Calculated properties

## La4Zr3O12 (space group P-1), at 600 K
r²SCAN results
third-order force as a percentage of the second-order force for classical thermal displacements: 20
4ph percentage of the scattering rate of heat-carrying modes: 9
percentage of κ_lat carried by phonon coherences: 28

## Ia-3 La2O3 (110) on top of P-3m1 BaMg2Bi2 (10-11)
r2SCAN+rVV10 results
interfacial work of separation: 1.06 J m⁻²
shortest nearest-neighbor distance across the interface: 1.95 angstrom
interfacial dipole: -1.91 eV

## Ga4GeSb2Te (space group I-42m), interstitial hydrogen atom, in the growth that favours it most
r2SCAN+rVV10 with HSE06 band edges results
formation energy at the VBM for charge state +1: 1.26 eV
formation energy at the VBM for charge state -1: 2.06 eV

## ThPo2 (space group P-3m1)
r2SCAN+rVV10 shifted to the HSE06 gap results
refractive index n (λ → ∞): 3.10
ion-clamped dielectric constant: 9.63
refractive index at 589 nm: 4.25
double refraction at long wavelengths: 0.365
double refraction for 589 nm light: 1.343
lowest photon energy with direct absorption coefficient α_dir ≥ 1 μm⁻¹: 1.86 eV

## C15 TiBe2
PBEsol results
spin-resolved plasma frequency (majority channel): 2.3 eV
majority-spin density of states at the Fermi level: 0.26 per eV per atom
electron-phonon coupling strength in the majority-spin channel: 0.39
transport EPC parameter in the majority spin channel: 0.43
ħω_p (minority spin): 2.4 eV
minority-spin electronic density of states N_↓(EF): 0.21 per eV per atom

## NaHgCdGaPo4 (space group I-4)
HSE06+D3 results
computed band gap Eg: 0.27 eV

## Fe2IrGe (space group F-43m)
r²SCAN results
average Bader volume per Fe atom: 10.4 Å3
average Bader volume per Ir atom: 18.2 Å3
average Bader volume per Ge atom: 12.6 Å3

## ScRh2Ga (space group P4/mmm)
r²SCAN results
average net Bader charge per Sc atom: 1.58 e
average net Bader charge per Rh atom: -0.94 e
average net Bader charge per Ga atom: 0.30 e

## Li2Si2O5 (space group Ccc2), at 300 K
r²SCAN results
lattice thermal conductivity κL: 8.7 W/m-K
lattice thermal conductivity κl in the absence of isotopic disorder: 8.8 W/m-K
lattice thermal conductivity at a crystallite size of 100 nm: 5.2 W/m-K
lattice thermal diffusivity: 3.8 mm²/s
CV: 2.32 MJ/(m³ K)
heat-capacity-weighted mean anharmonic linewidth relative to frequency (%): 1.5

## FePd2 (space group Pnma)
r²SCAN results
volume: 14.3 Å^3/atom

## F-43m InAs (110) on top of Pnma Sr3GeO (100)
r2SCAN+rVV10 results
interfacial work of separation: 1.29 J m⁻²
shortest nearest-neighbor distance across the interface: 2.58 angstrom
interfacial dipole: 2.78 eV

## Rb2PtSe2 (space group Immm)
r2SCAN+rVV10 results
number of 4p electrons per rubidium atom in filled states: 6.0
normalized first moment of the occupied Rb 4p projected density of states about the VBM: -11.46 eV
number of 5d electrons per platinum atom in filled states: 8.8
normalized first moment of the occupied Pt 5d projected density of states about the VBM: -2.54 eV
number of 4p electrons per selenium atom in filled states: 4.8
normalized first moment of the occupied Se 4p projected density of states about the VBM: -2.66 eV

## ThTe (space group Pm-3m)
r2SCAN+rVV10 results
C_abs/V of a small sphere in water (400–700 nm): 17 μm²/μm³
C_abs/V of a small sphere in water (700–1350 nm): 8.0 μm²/μm³

## CsMoP2O7 (space group P21/c)
r2SCAN+U results
remark: without LO-TO splitting
highest-frequency Γ mode without LO–TO splitting: 1248 cm^-1

## CsScGeS3 (space group P21/m)
HSE06 results
computed Eg^dir: 1.83 eV
computed SOC-corrected band gap: 1.76 eV

## TlFeCl4 (space group P2_1/m)
HSE06 results
computed band gap Eg: 3.06 eV